Calculated properties

We ran r²SCAN on Al4Ca3Si6 (space group P-3m1, no. 164) and found that its bulk modulus is 65 GPa.

When Y2Mo2O7 (space group Fd-3m) is calculated with r²SCAN, the bulk modulus is 200 GPa.

We ran r²SCAN on LaPd2Ga (space group Pna21) and found that its bulk modulus is 103 GPa.

When γ'-CMo (space group P63/mmc, no. 194) is calculated with OFR2, the bulk modulus is 345 GPa.

When AgCoF6Ru (space group P-31c, no. 163) is calculated with r2SCAN+U, the bulk modulus is 56 GPa.

When Cl2Cs2I4Te (space group C2/m, no. 12) is calculated with r²SCAN, the bulk modulus is 9 GPa.

When Au2GeTe3 (space group Imm2) is calculated with GGA-PBEsol, the bulk modulus is 57 GPa.

When In2Sr3 (space group C2/c, no. 15) is calculated with r²SCAN, the bulk modulus is 26 GPa.